formula & space group & functional & result \\
\hline
MoSi2-type Hf2Cu & I4/mmm & r²SCAN & unit cell volume 110.7 Å³; number of formula units Z 2; volume per atom 18.45 Å³ \\
Ti3CoSi8 & Pm-3m, no. 221 & PET-OMat-S (machine-learned potential) & unit cell volume 196.9 Å³; number of atoms in the cell 12; volume per atom 16.41 Å³ \\
Li5CrFe4O10 & R-3m, no. 166 & PBE+U & unit cell volume (hexagonal axes, 60 atoms) 561.6 Å³ \\
HfZn3 & Fm-3m, no. 225 & PET-OMat-S (machine-learned potential) & unit cell volume 261.0 Å³; number of formula units Z 4 \\
NaMgAlAs2 & P2/m, no. 10 & r²SCAN & unit cell volume 225.2 Å³; number of formula units Z 2 \\
Na2Zn4W4SiO16F6 & C2/m, no. 12 & r²SCANh & unit cell volume 766.3 Å³; number of atoms in the cell 66 \\
Sr2NF & R-3m & r²SCAN+rVV10 & unit cell volume (hexagonal axes, Z = 3) 222.4 Å³ \\
KS9 & C2, no. 5 & r²SCAN+rVV10 & unit cell volume 1121 Å³; number of atoms in the cell 40 \\
CoRh3O6 & I41/amd, no. 141 & r²SCAN+U & unit cell volume (Z = 8) 936.8 Å³ \\
InFe2Co9N3 & P-3m1, no. 164 & MACE-MPA-0 (machine-learned potential) & unit cell volume 159.6 Å³; number of formula units Z 1; volume per atom 10.64 Å³ \\
niobium indium carbide (Nb2InC) & R3m, no. 160 & HSE06 & unit cell volume (hexagonal axes) 186.5 Å³; number of formula units Z 3 \\
KTiF5 & Imm2 & r²SCAN & unit cell volume (28 atoms) 499.8 Å³; volume per atom 17.85 Å³ \\
GaAlAs2 & P3m1, no. 156 & r²SCAN & unit cell volume 91.32 Å³; number of formula units Z 1; volume per atom 22.83 Å³ \\
Hf5ZrZn2O2 & Amm2, no. 38 & r²SCAN & unit cell volume 325.9 Å³; number of formula units Z 2 \\
Sc3B5C & P-62m, no. 189 & r²SCAN & unit cell volume 86.85 Å³; number of atoms in the cell 9 \\
α-ThSi2-type lanthanum disilicide & I41/amd, no. 141 & PBEsol & unit cell volume 252.4 Å³; number of formula units Z 4; volume per atom 21.03 Å³ \\